CrPdO2 (space group #166) | DFT-r2SCAN | cell volume (hexagonal axes) 134.2 Å³ | number of atoms in the cell 12
HgIn2Te4 (space group I-42m) | r²SCAN+rVV10 | cell volume 491.0 Å³ | number of formula units Z 2
ZrS2 (space group #29) | MACE-MPA-0 (machine-learned potential) | cell volume (Z = 4) 242.1 Å³
TlLiRb4O4 (space group #23) | DFT-r2SCAN | cell volume V 401.8 Å³ | number of atoms in the cell 20
Fe3SrSi2 (space group #74) | DFT-PBE | unit cell volume 361.4 Å³ | number of atoms in the cell 24
GaAlSSe2 (space group #9) | DFT-r2SCAN | volume of the unit cell 485.8 Å³ | number of formula units Z 4
ZnNi3O4 (space group Pm-3m) | DFT-r2SCAN (remark: not the ground state; doubtful) | conventional cell volume 74.65 Å³ | number of formula units Z 1
CaB3N (space group #127) | DFT-r2SCAN | cell volume (20 atoms) 205.6 Å³
Pd2Ta (space group #71) | r²SCAN+rVV10 | unit cell volume (Z = 2) 92.21 Å³
ScYSi3Ge3 (space group #12) | DFT-r2SCAN | conventional cell volume (32 atoms) 600.8 Å³
ZrTi3S8 (space group Cmmm) | DFT-PBE | unit cell volume 497.3 Å³ | number of formula units Z 2
ilmenite-type ZnGeO3 | rigid-ion Morse (force field) | unit cell volume (hexagonal axes) 291.8 Å³ | number of atoms in the cell 30 | volume per atom 9.728 Å³
InN (space group #187) | GFN1-xTB (tight binding) | cell volume (Z = 1) 30.42 Å³ | volume per atom 15.21 Å³
RbTlIn2Cl4 (space group P2/m) | PET-OMat-S (machine-learned potential) | unit cell volume (8 atoms) 279.7 Å³
Cu2Ba2S3 (space group #12) | r²SCAN+rVV10 | cell volume V (Z = 2) 355.6 Å³ | volume per atom 25.40 Å³
Pd2MgH (space group #180) | DFT-r2SCAN | unit cell volume (12 atoms) 151.1 Å³
CuAgSO4 (space group #82) | DFT-r2SCAN | conventional cell volume (14 atoms) 185.7 Å³
InSi2P (space group #31) | r²SCAN+rVV10 | volume of the unit cell 179.8 Å³ | number of atoms in the cell 8 | volume per atom 22.48 Å³
AuCuY2 (space group #225) | OFR2 | cell volume (16 atoms) 343.6 Å³
WMoSSe3 (space group P3m1) | PBE+D3(BJ) | cell volume 114.7 Å³ | number of formula units Z 1
Ni6TiSc (space group #123) | DFT-r2SCAN | unit-cell volume 95.10 Å³ | number of formula units Z 1
PtTiHf2S8 (space group #10) | r²SCAN+D3(BJ) | conventional cell volume (Z = 1) 248.0 Å³
TiO2(B) (space group C2/m) | DFT-PBEsol | conventional cell volume 285.0 Å³ | number of atoms in the cell 24 | volume per atom 11.88 Å³
Sc2CuGa3 (space group Pmm2) | DFT-r2SCAN | cell volume V (Z = 1) 102.0 Å³